Simulation summary

* RhAu$_2$Zn$_2$ intermetallic (Cmmm, No. 65): DFT (r2SCAN) n(Rh 4d) per atom summed over filled states 8.8, centroid of the occupied Rh 4d PDOS (E$_F$ = 0) -2.24 eV, n(Au 5d) per atom summed over filled states 9.8, centroid of the occupied Au 5d PDOS (E$_F$ = 0) -4.54 eV, n(Zn 3d) per atom summed over filled states 10, centroid of the occupied Zn 3d PDOS (E$_F$ = 0) -7.34 eV
* Ba$_2$Ir$_3$InSn$_4$ intermetallic (P$\bar{4}$m2, No. 115): DFT (r2SCAN) n(Ba 5p) per atom summed over filled states 6.0, centroid of the occupied Ba 5p PDOS (E$_F$ = 0) -13.30 eV, n(Ir 5d) per atom summed over filled states 8.3, centroid of the occupied Ir 5d PDOS (E$_F$ = 0) -2.09 eV, n(In 5s) per atom summed over filled states 1.1, centroid of the occupied In 5s PDOS (E$_F$ = 0) -6.22 eV
* C$_{17}$H$_{16}$OS (P$\bar{1}$, No. 2): r2SCAN+rVV10 n(C 2p) per atom summed over filled states 2.9, C 2p-band center vs. VBM (occupied states) -4.74 eV, n(H 1s) per atom summed over filled states 0.7, H 1s-band center vs. VBM (occupied states) -5.52 eV, n(O 2p) per atom summed over filled states 4.6, O 2p-band center vs. VBM (occupied states) -3.71 eV
* niobium nickel telluride (NbNiTe$_5$) (Cmcm, No. 63): r2SCAN+rVV10 n(Ni 3d) per atom summed over filled states 8.8, centroid of the occupied Ni 3d PDOS (E$_F$ = 0) -2.37 eV, n(Nb 4d) per atom summed over filled states 4.3, centroid of the occupied Nb 4d PDOS (E$_F$ = 0) -2.70 eV, n(Te 5s) per atom summed over filled states 1.9, centroid of the occupied Te 5s PDOS (E$_F$ = 0) -11.43 eV
* (NH$_4$)$_2$Zn$_2$P$_6$O$_{18}$·8H$_2$O (P$\bar{1}$, No. 2): r2SCAN+rVV10 n(N 2p) per atom summed over filled states 4.2, N 2p-band center vs. VBM (occupied states) -6.70 eV, n(H 1s) per atom summed over filled states 0.4, H 1s-band center vs. VBM (occupied states) -6.73 eV, n(Zn 3d) per atom summed over filled states 10, Zn 3d-band center vs. VBM (occupied states) -3.12 eV
* Ni$_2$ZnAl$_2$ intermetallic (P$\bar{3}$m1, No. 164): DFT (r2SCAN) n(Ni 3d) per atom summed over filled states 9.0, centroid of the occupied Ni 3d PDOS (E$_F$ = 0) -2.01 eV, n(Zn 3d) per atom summed over filled states 9.9, centroid of the occupied Zn 3d PDOS (E$_F$ = 0) -7.26 eV, n(Al 3p) per atom summed over filled states 2.5, centroid of the occupied Al 3p PDOS (E$_F$ = 0) -3.47 eV
* strontium silver zinc germanide (SrAgZnGe$_2$) (I$\bar{4}$m2, No. 119): DFT (r2SCAN) n(Ge 4p) per atom summed over filled states 3.6, centroid of the occupied Ge 4p PDOS (E$_F$ = 0) -2.89 eV
* LiPbMnO4 (Imma): r2SCAN+U n(O 2p) per atom summed over filled states 5.0, O 2p-band center vs. VBM (occupied states) -3.02 eV
* Ag2MoO4 (Cm): DFT (r2SCAN) n(Ag 4d) per atom summed over filled states 9.9, Ag 4d-band center vs. VBM (occupied states) -1.80 eV, n(Mo 4d) per atom summed over filled states 3.4, Mo 4d-band center vs. VBM (occupied states) -4.80 eV, n(O 2p) per atom summed over filled states 4.8, O 2p-band center vs. VBM (occupied states) -3.19 eV
* lanthanum titanium nitride (La$_2$TiN$_3$) (C2/c, No. 15): DFT (r2SCAN) n(N 2p) per atom summed over filled states 4.0, centroid of the occupied N 2p PDOS (E$_F$ = 0) -3.74 eV
* C22H18Br2N2O8 (C2/m): r2SCAN+rVV10 n(C 2p) per atom summed over filled states 2.6, C 2p-band center vs. VBM (occupied states) -4.79 eV, n(H 1s) per atom summed over filled states 0.6, H 1s-band center vs. VBM (occupied states) -6.32 eV, n(O 2p) per atom summed over filled states 4.7, O 2p-band center vs. VBM (occupied states) -3.36 eV
* Y2Pt3Si2 (Pbam): DFT (r2SCAN) n(Y 4d) per atom summed over filled states 2.2, centroid of the occupied Y 4d PDOS (E$_F$ = 0) -3.00 eV, n(Pt 5d) per atom summed over filled states 8.9, centroid of the occupied Pt 5d PDOS (E$_F$ = 0) -3.97 eV, n(Si 3p) per atom summed over filled states 2.9, centroid of the occupied Si 3p PDOS (E$_F$ = 0) -4.13 eV
* SrNiBi$_3$ intermetallic (Pmn2$_1$, No. 31): r2SCAN+rVV10 n(Ni 3d) per atom summed over filled states 9.0, centroid of the occupied Ni 3d PDOS (E$_F$ = 0) -1.96 eV, n(Bi 6s) per atom summed over filled states 1.9, centroid of the occupied Bi 6s PDOS (E$_F$ = 0) -11.11 eV, n(Bi 6p) per atom summed over filled states 3.6, centroid of the occupied Bi 6p PDOS (E$_F$ = 0) -2.87 eV
* lanthanum iridium silicide (La$_5$IrSi$_2$) (Pnma, No. 62): DFT (r2SCAN) n(Si 3p) per atom summed over filled states 3.0, centroid of the occupied Si 3p PDOS (E$_F$ = 0) -1.52 eV
* Hf$_4$V$_2$In$_5$ intermetallic (P2/m, No. 10): DFT (r2SCAN) n(In 5p) per atom summed over filled states 2.2, centroid of the occupied In 5p PDOS (E$_F$ = 0) -2.97 eV
* V$_3$Mn$_8$Ga intermetallic (P3m1, No. 156): DFT (r2SCAN) n(V 3d) per atom summed over filled states 3.9, centroid of the occupied V 3d PDOS (E$_F$ = 0) -1.74 eV, n(Mn 3d) per atom summed over filled states 5.8, centroid of the occupied Mn 3d PDOS (E$_F$ = 0) -2.57 eV, n(Ga 4s) per atom summed over filled states 1.3, centroid of the occupied Ga 4s PDOS (E$_F$ = 0) -7.27 eV